DFT results

We ran DFT-r2SCAN on CsY3Zn4Te2 (R3m) and found that its heat of formation is -0.90 eV/atom. We ran DFT-r2SCAN on LiZnP (P63mc) and found that its heat of formation is -0.61 eV/atom. When NiPtAl$_{2}$ (No. 225) is calculated with DFT-PBE, the heat of formation is -0.81 eV/atom. We ran HSE06+D3 on ScAlSb2O6 (R3) and found that its heat of formation is -2.35 eV/atom. When TlPbLaSe6 (I422) is calculated with DFT-r2SCAN, the heat of formation is -0.88 eV/atom. When Cs$_{2}$AgCoF$_{6}$ (No. 225) is calculated with DFT-r2SCAN, the heat of formation is -2.40 eV/atom. We ran DFT-r2SCAN on LiBaCl3 (Ama2) and found that its heat of formation is -2.56 eV/atom. When ZnRh$_{2}$Se$_{4}$ (No. 227) is calculated with DFT-PBEsol, the heat of formation is -0.49 eV/atom.